BL Ni₂BiTe₂ was studied in r2SCAN+rVV10, where its interlayer normal stiffness equals 56.2 GPa/nm, its interlayer sliding stiffness equals 26.4 GPa/nm and its interlayer gap between outermost atomic planes equals 2.97 Å.
BL TiTe₃ was studied in r2SCAN+rVV10, where its interlayer normal stiffness equals 57.2 GPa/nm, its interlayer sliding stiffness equals 13.2 GPa/nm and its interlayer gap between outermost atomic planes equals 3.351 Å.
Within r2SCAN+rVV10, BL GeBi₂Te₄ is found to have an interlayer normal stiffness of 31.3 GPa/nm, an interlayer sliding stiffness of 13.9 GPa/nm and an interlayer gap between outermost atomic planes of 3.012 Å.
BL ZrTe₂ was studied in r2SCAN+rVV10, where its interlayer normal stiffness equals 57.5 GPa/nm, its interlayer sliding stiffness equals 21.6 GPa/nm and its interlayer gap between outermost atomic planes equals 3.21 Å.
BL PbAs₂Te₄ was studied in r2SCAN+rVV10, where its interlayer normal stiffness equals 28.6 GPa/nm, its interlayer sliding stiffness equals 15.5 GPa/nm and its interlayer gap between outermost atomic planes equals 2.99 Å.
bilayer Nb2PtS6 was studied in r2SCAN+rVV10, where its interlayer normal stiffness equals 66.4 GPa/nm, its interlayer sliding stiffness equals 26.2 GPa/nm and its interlayer gap between outermost atomic planes equals 2.259 Å.
BL WS₂ was studied in r2SCAN+rVV10, where its interlayer normal stiffness equals 74.4 GPa/nm, its interlayer sliding stiffness equals 24.9 GPa/nm and its interlayer gap between outermost atomic planes equals 3.14 Å.